Calculated properties

tetragonal La$_{2}$MnAlO$_{6}$ (space group P4/mmm)
functional: PBE
unit-cell volume (Z = 1): 114.6 Å³

RuFeTe4 (space group P2/m)
functional: WC
unit-cell volume: 132.0 Å³
number of formula units Z: 1
volume per atom: 22.00 Å³

InCu (space group P63/mmc)
functional: BEEF-vdW
unit-cell volume (4 atoms): 80.64 Å³

monoclinic Ti$_{2}$RuO (space group P2$_{1}$/m)
functional: r2SCAN
unit-cell volume: 1017 Å³
number of atoms in the cell: 80

monoclinic K$_{4}$HgMo$_{3}$O$_{12}$ (space group C2/c)
functional: r2SCAN
unit-cell volume: 1438 Å³
number of formula units Z: 4

monoclinic SnHgTeSe (space group Cm)
functional: HSE06
unit-cell volume: 532.2 Å³
number of atoms in the cell: 16

cubic RbInH$_{4}$ (space group F-43m)
functional: r2SCAN
unit-cell volume (Z = 4): 493.2 Å³

TiWCAs (space group P63mc)
functional: HSE06
unit-cell volume (Z = 2): 103.9 Å³

trigonal Si$_{3}$B$_{18}$As$_{8}$S (space group P321)
functional: r2SCAN+rVV10
unit-cell volume: 823.8 Å³
number of formula units Z: 2

cubic WRu$_{2}$Zn (space group Fm-3m)
functional: r2SCAN
unit-cell volume (Z = 4): 224.5 Å³

orthorhombic AuIn$_{2}$ (space group Pnma)
functional: r2SCAN
unit-cell volume: 270.5 Å³
number of formula units Z: 4

monoclinic WSi$_{2}$O$_{6}$ (space group C2/c)
functional: PBEsol
unit-cell volume (36 atoms): 409.1 Å³

hexagonal TiPdAl (space group P-62m)
functional: optB86b-vdW
unit-cell volume (Z = 3): 139.0 Å³

hexagonal Zr$_{3}$NiIrCuAl$_{3}$ (space group P-6)
functional: r2SCAN
unit-cell volume: 149.3 Å³
number of formula units Z: 1

In2Sb2Se3Te3 (space group Imm2)
functional: PET-MAD-S 1.6 (machine-learned potential)
unit-cell volume: 569.7 Å³
number of atoms in the cell: 20

orthorhombic HfSe$_{5}$ (space group Cmcm)
functional: r2SCAN+rVV10
unit-cell volume: 623.8 Å³
number of formula units Z: 4

trigonal In$_{4}$AlGaN$_{3}$P$_{3}$ (space group P3m1)
functional: LDA
unit-cell volume: 431.0 Å³
number of atoms in the cell: 24

Mg2SnGeO6 (space group R3)
functional: rigid-ion Morse (force field)
unit-cell volume (hexagonal axes): 319.8 Å³
number of formula units Z: 3
volume per atom: 10.66 Å³

Mg3ZnS3Se (space group Pm)
functional: PBEsol
unit-cell volume (8 atoms): 180.3 Å³

trigonal HfTaC (space group P3m1)
functional: LDA
unit-cell volume (3 atoms): 42.93 Å³

monoclinic Ta$_{3}$Nb$_{3}$As$_{3}$Sb$_{2}$P (space group C2)
functional: vdW-DF2
unit-cell volume: 484.8 Å³
number of formula units Z: 2

chalcocyanite (CuSO$_{4}$)
functional: vdW-DF-cx
unit-cell volume: 273.1 Å³
number of atoms in the cell: 24

monoclinic SnSeS (space group P2$_{1}$/c)
functional: r2SCAN+rVV10
unit-cell volume (Z = 4): 348.6 Å³

rhombohedral Cu$_{3}$Sc$_{3}$Te$_{8}$ (space group R-3m)
functional: r2SCAN
unit-cell volume (hexagonal axes, Z = 3): 1164 Å³

cubic LuAg$_{6}$O$_{8}$Cl (space group Fm-3m)
functional: r2SCAN
unit-cell volume: 958.7 Å³
number of formula units Z: 4
volume per atom: 14.98 Å³

tetragonal Cs$_{4}$BiCl (space group I4$_{1}$/a)
functional: PBE
unit-cell volume: 1505 Å³
number of atoms in the cell: 24

hexagonal ZrSe$_{2}$ (space group P6$_{3}$mc)
functional: rev-vdW-DF2
unit-cell volume (Z = 2): 153.7 Å³
volume per atom: 25.61 Å³

W2VS4Te2 (space group P3m1)
functional: rev-vdW-DF2
unit-cell volume (9 atoms): 184.5 Å³

orthorhombic TaTiGe$_{2}$Si$_{2}$ (space group F222)
functional: r2SCAN
unit-cell volume (Z = 4): 361.2 Å³

TaReS2Se2 (space group P3m1)
functional: r2SCAN+rVV10
unit-cell volume: 120.2 Å³
number of atoms in the cell: 6
volume per atom: 20.03 Å³

La2Se3 (space group R-3m)
functional: PET-OMat-S+D3(BJ) (machine-learned potential)
unit-cell volume (hexagonal axes): 476.7 Å³
number of formula units Z: 3

rhombohedral ordered Mg$_{0.25}$Hg$_{0.75}$Se$_{0.125}$S$_{0.125}$Te$_{0.75}$ (space group R3m)
functional: MACE-MPA-0 (machine-learned potential)
unit-cell volume (hexagonal axes): 1647 Å³
number of atoms in the cell: 48